Y3AlC3 in Pmma by HSE06 with spin–orbit coupling -> undoped Seebeck coefficient (c, 300 K) 6 μV/K, undoped Seebeck coefficient (c, 600 K) 8 μV/K, undoped Seebeck coefficient (c, 900 K) 7 μV/K
TiPtSi in Pnma, #62 by r2SCAN with spin–orbit coupling (remark: The undoped crystal's own electrons and holes change the coefficient by 10 μV/K or more up to 10²¹ per cm³ at 300 K, up to 10²¹ at 600 K and up to 10²¹ at 900 K, and the second set's often at heavier doping and lower temperature too. Those values hang on the overlap, and on giving electrons and holes the same relaxation time. HSE06 gives these bands no gap) -> undoped Seebeck coefficient (300 K) 32 μV/K, undoped Seebeck coefficient (600 K) 14 μV/K, undoped Seebeck coefficient (900 K) 3 μV/K
Y2MgTe4 in C2/m, #12 by r2SCAN with spin–orbit coupling (remark: The undoped crystal's own electrons and holes change the coefficient by 10 μV/K or more up to 10¹⁸ per cm³ at 900 K, and the second set's often at heavier doping and lower temperature too. Those values hang on the gap, and on giving electrons and holes the same relaxation time. r2SCAN usually makes a gap too narrow. HSE06 gives these bands a gap of 1.25 eV) -> undoped Seebeck coefficient (600 K) -38 μV/K, undoped Seebeck coefficient (900 K) -30 μV/K
Ag2BeSnSe4 in I-4, #82 by r2SCAN with spin–orbit coupling (remark: The undoped crystal's own electrons and holes change the coefficient by 10 μV/K or more up to 10¹⁸ per cm³ at 900 K, and the second set's often at heavier doping and lower temperature too. Those values hang on the gap, and on giving electrons and holes the same relaxation time. r2SCAN usually makes a gap too narrow. HSE06 gives these bands a gap of 1.39 eV) -> undoped Seebeck coefficient (600 K) -509 μV/K, undoped Seebeck coefficient (900 K) -350 μV/K
LaBi3S6 in P21/m by r2SCAN with spin–orbit coupling (remark: The undoped crystal's own electrons and holes change the coefficient by 10 μV/K or more up to 10¹⁸ per cm³ at 900 K, and the second set's often at heavier doping and lower temperature too. Those values hang on the gap, and on giving electrons and holes the same relaxation time. r2SCAN usually makes a gap too narrow. HSE06 gives these bands a gap of 1.32 eV) -> undoped Seebeck coefficient (best conducting, 600 K) -312 μV/K, undoped Seebeck coefficient (best conducting, 900 K) -209 μV/K, undoped Seebeck coefficient (second, 600 K) -309 μV/K, undoped Seebeck coefficient (second, 900 K) -183 μV/K, undoped Seebeck coefficient (third, 600 K) 176 μV/K, undoped Seebeck coefficient (third, 900 K) 132 μV/K
AgHg2InSe4 in Cm, #8 by r2SCAN with spin–orbit coupling (remark: The undoped crystal's own electrons and holes change the coefficient by 10 μV/K or more up to 10¹⁹ per cm³ at 300 K, up to 10²⁰ at 600 K and up to 10²⁰ at 900 K, and the second set's often at heavier doping and lower temperature too. Those values, of which some even have their sign reversed, hang on the gap, and on giving electrons and holes the same relaxation time. r2SCAN usually makes a gap too narrow. HSE06 gives these bands a gap of 0.23 eV) -> undoped Seebeck coefficient (best conducting, 300 K) 10 μV/K, undoped Seebeck coefficient (best conducting, 600 K) 25 μV/K, undoped Seebeck coefficient (best conducting, 900 K) 28 μV/K, undoped Seebeck coefficient (second, 300 K) -95 μV/K, undoped Seebeck coefficient (second, 600 K) -102 μV/K, undoped Seebeck coefficient (second, 900 K) -107 μV/K
SmCuSn in P6_3mc, #186 by r2SCAN with spin–orbit coupling (remark: The undoped crystal's own electrons and holes change the coefficient by 10 μV/K or more up to 10²⁰ per cm³ at 300 K, up to 10²⁰ at 600 K and up to 10²¹ at 900 K, and the second set's often at heavier doping and lower temperature too. Those values, of which some even have their sign reversed, hang on the overlap, and on giving electrons and holes the same relaxation time. r2SCAN can close a real gap. In the DFT code and without spin-orbit coupling, HSE06 gives these bands no gap) -> undoped Seebeck coefficient (300 K) -18 μV/K, undoped Seebeck coefficient (600 K) -28 μV/K, undoped Seebeck coefficient (900 K) -33 μV/K
HgCdTeSe in R3m, #160 by HSE06 with spin–orbit coupling -> undoped Seebeck coefficient (300 K) -102 μV/K, undoped Seebeck coefficient (600 K) -79 μV/K, undoped Seebeck coefficient (900 K) -72 μV/K
BiTe in P-3m1 by HSE06 with spin–orbit coupling -> undoped Seebeck coefficient (a, 300 K) 47 μV/K, undoped Seebeck coefficient (a, 600 K) 12 μV/K, undoped Seebeck coefficient (a, 900 K) -20 μV/K
SiAsS in P-1, #2 by r2SCAN with spin–orbit coupling -> undoped Seebeck coefficient (best conducting, 900 K) -359 μV/K, undoped Seebeck coefficient (second, 900 K) -6 μV/K, undoped Seebeck coefficient (third, 900 K) -159 μV/K
orthorhombic Ga2Se3 in Imm2 by HSE06 with spin–orbit coupling -> undoped Seebeck coefficient (a, 900 K) -270 μV/K, undoped Seebeck coefficient (b, 900 K) -908 μV/K, undoped Seebeck coefficient (c, 900 K) -796 μV/K
BaP4Te2 in Pnma, #62 by r2SCAN with spin–orbit coupling (remark: The undoped crystal's own electrons and holes change the coefficient by 10 μV/K or more up to 10¹⁸ per cm³ at 900 K, and the second set's often at heavier doping and lower temperature too. Those values hang on the gap, and on giving electrons and holes the same relaxation time. r2SCAN usually makes a gap too narrow. HSE06 gives these bands a gap of 1.64 eV) -> undoped Seebeck coefficient (900 K) -156 μV/K
Al5P3Se3 in Pmm2, #25 by r2SCAN with spin–orbit coupling -> undoped Seebeck coefficient (600 K) -460 μV/K, undoped Seebeck coefficient (900 K) -338 μV/K
NbAs2 in C2/m by r2SCAN with spin–orbit coupling (remark: The undoped crystal's own electrons and holes change the coefficient by 10 μV/K or more up to 10²⁰ per cm³ at 300 K, up to 10²¹ at 600 K and up to 10²¹ at 900 K, and the second set's often at heavier doping and lower temperature too. Those values, of which some even have their sign reversed, hang on the overlap, and on giving electrons and holes the same relaxation time. r2SCAN can close a real gap. HSE06 gives these bands no gap) -> undoped Seebeck coefficient (best conducting, 300 K) -18 μV/K, undoped Seebeck coefficient (best conducting, 600 K) -38 μV/K, undoped Seebeck coefficient (best conducting, 900 K) -50 μV/K, undoped Seebeck coefficient (second, 300 K) 9 μV/K, undoped Seebeck coefficient (second, 600 K) -2 μV/K, undoped Seebeck coefficient (second, 900 K) -10 μV/K
MgHg2Te3 in Cmc21 by r2SCAN with spin–orbit coupling (remark: The undoped crystal's own electrons and holes change the coefficient by 10 μV/K or more up to 10¹⁸ per cm³ at 600 K and up to 10¹⁹ at 900 K, and the second set's often at heavier doping and lower temperature too. Those values, of which some even have their sign reversed, hang on the gap, and on giving electrons and holes the same relaxation time. r2SCAN usually makes a gap too narrow. HSE06 gives these bands a gap of 0.83 eV) -> undoped Seebeck coefficient (300 K) -706 μV/K, undoped Seebeck coefficient (600 K) -362 μV/K, undoped Seebeck coefficient (900 K) -239 μV/K
Ba2TeSe2 in I4/mmm, #139 by r2SCAN with spin–orbit coupling -> undoped Seebeck coefficient (c, 900 K) -606 μV/K
wurtzite GaSb in P63mc by r2SCAN with spin–orbit coupling (remark: The undoped crystal's own electrons and holes change the coefficient by 10 μV/K or more up to 10¹⁹ per cm³ at 600 K and up to 10¹⁹ at 900 K, and the second set's often at heavier doping and lower temperature too. Those values, of which some even have their sign reversed, hang on the gap, and on giving electrons and holes the same relaxation time. r2SCAN usually makes a gap too narrow. HSE06 gives these bands a gap of 0.50 eV) -> undoped Seebeck coefficient (a, 300 K) -143 μV/K, undoped Seebeck coefficient (a, 600 K) -177 μV/K, undoped Seebeck coefficient (a, 900 K) -174 μV/K, undoped Seebeck coefficient (c, 300 K) 177 μV/K, undoped Seebeck coefficient (c, 600 K) 14 μV/K, undoped Seebeck coefficient (c, 900 K) -119 μV/K